DFT results

- NaInGeTe4 (I-4), element: In: PET-OMAD, harmonic (on a structure that the potential relaxed and DFT didn't) upper edge divided by lower edge of the lowest-frequency gap in the phonon spectrum computed with a machine-learning force field (1 without a gap) 1.1, MLIP zero-point energy E_ZPE 20.5 meV/atom, S_vib (298 K, MLIP) 329.7 J/(mol K), harmonic phonon heat capacity at 298 K calculated with a machine-learned potential 169.4 J/(mol K), In phonon band center (MLIP) 106 cm-1, one-dimensional root-mean-square displacement of indium at 298 K (MLIP) 0.183 Å
- Bi2Se3 (R-3c): PET-MAD, harmonic (on a structure that the potential relaxed and DFT didn't) upper edge divided by lower edge of the lowest-frequency gap in the phonon spectrum computed with a machine-learning force field (1 without a gap) 1, MLIP zero-point energy E_ZPE 17.7 meV/atom, S_vib (298 K, MLIP) 243.0 J/(mol K), harmonic phonon heat capacity at 298 K calculated with a machine-learned potential 122.0 J/(mol K) [lab value: Bi2Se3 (R-3m): standard entropy = 240 J/(mol K) (298 K), heat capacity = 132.6 J/(mol K) (single crystal, 298.15 K, low-temperature calorimetry)]
- Tl3Co4F13 (I4/mmm): PET-OMat, harmonic (on a structure that the potential relaxed and DFT didn't) upper edge divided by lower edge of the lowest-frequency gap in the phonon spectrum computed with a machine-learning force field (1 without a gap) 1.11, MLIP zero-point energy E_ZPE 36.6 meV/atom, S_vib (298 K, MLIP) 650 J/(mol K), harmonic phonon heat capacity at 298 K calculated with a machine-learned potential 454 J/(mol K)
- RbLa2CuTeS3 (Cmcm), element: Cu: a learned potential, harmonic, on a structure that the potential relaxed and DFT didn't upper edge divided by lower edge of the lowest-frequency gap in the phonon spectrum computed with a machine-learning force field (1 without a gap) 1.04, MLIP zero-point energy E_ZPE 26.7 meV/atom, S_vib (298 K, MLIP) 312.8 J/(mol K), Cu phonon band center (MLIP) 95 cm-1, one-dimensional root-mean-square displacement of copper at 298 K (MLIP) 0.143 Å
- Ba2VO3F3 (Cm): PET-MAD, harmonic (on a structure that the potential relaxed and DFT didn't) upper edge divided by lower edge of the lowest-frequency gap in the phonon spectrum computed with a machine-learning force field (1 without a gap) 1.19, MLIP zero-point energy E_ZPE 53.6 meV/atom, S_vib (298 K, MLIP) 243.0 J/(mol K), harmonic phonon heat capacity at 298 K calculated with a machine-learned potential 185.4 J/(mol K)
- MnFeCo (Pnma): PET-OMat, harmonic (on a structure that the potential relaxed and DFT didn't) upper edge divided by lower edge of the lowest-frequency gap in the phonon spectrum computed with a machine-learning force field (1 without a gap) 1, MLIP zero-point energy E_ZPE 40.1 meV/atom, S_vib (298 K, MLIP) 78.6 J/(mol K), harmonic phonon heat capacity at 298 K calculated with a machine-learned potential 68.1 J/(mol K)
- SrAgAs (P63/mmc), element: Ag: PET-OMAD, harmonic (on a structure that the potential relaxed and DFT didn't) upper edge divided by lower edge of the lowest-frequency gap in the phonon spectrum computed with a machine-learning force field (1 without a gap) 1.08, MLIP zero-point energy E_ZPE 21.1 meV/atom, S_vib (298 K, MLIP) 128.1 J/(mol K), harmonic phonon heat capacity at 298 K calculated with a machine-learned potential 72.6 J/(mol K), Ag phonon band center (MLIP) 100 cm-1, one-dimensional root-mean-square displacement of silver at 298 K (MLIP) 0.113 Å
- Ba2CoMoO6 (Fm-3m), element: Mo: PET-OMat, harmonic (on a structure that the potential relaxed and DFT didn't) upper edge divided by lower edge of the lowest-frequency gap in the phonon spectrum computed with a machine-learning force field (1 without a gap) 1.1, MLIP zero-point energy E_ZPE 53.3 meV/atom, S_vib (298 K, MLIP) 242 J/(mol K), harmonic phonon heat capacity at 298 K calculated with a machine-learned potential 207 J/(mol K), Mo phonon band center (MLIP) 261 cm-1, one-dimensional root-mean-square displacement of molybdenum at 298 K (MLIP) 0.060 Å
- NaTiH4 (P-6): PET-OMat, harmonic (on a structure that the potential relaxed and DFT didn't) upper edge divided by lower edge of the lowest-frequency gap in the phonon spectrum computed with a machine-learning force field (1 without a gap) 2.11, MLIP zero-point energy E_ZPE 135.0 meV/atom, S_vib (298 K, MLIP) 63.0 J/(mol K), harmonic phonon heat capacity at 298 K calculated with a machine-learned potential 67.2 J/(mol K)
- Sb2SiO5 (P21/c): a learned potential, harmonic, on a structure that the potential relaxed and DFT didn't upper edge divided by lower edge of the lowest-frequency gap in the phonon spectrum computed with a machine-learning force field (1 without a gap) 1.01, MLIP zero-point energy E_ZPE 77.7 meV/atom, S_vib (298 K, MLIP) 156.0 J/(mol K)
- CaMgGe (Pnma), element: Ge: a learned potential, harmonic, on a structure that the potential relaxed and DFT didn't upper edge divided by lower edge of the lowest-frequency gap in the phonon spectrum computed with a machine-learning force field (1 without a gap) 1, MLIP zero-point energy E_ZPE 32.2 meV/atom, S_vib (298 K, MLIP) 95.4 J/(mol K), Ge phonon band center (MLIP) 136 cm-1, one-dimensional root-mean-square displacement of germanium at 298 K (MLIP) 0.088 Å
- Sr2Ac6O11 (R-3m): PET-MAD, harmonic (on a structure that the potential relaxed and DFT didn't) upper edge divided by lower edge of the lowest-frequency gap in the phonon spectrum computed with a machine-learning force field (1 without a gap) 1, MLIP zero-point energy E_ZPE 42.5 meV/atom, S_vib (298 K, MLIP) 555 J/(mol K), harmonic phonon heat capacity at 298 K calculated with a machine-learned potential 418 J/(mol K)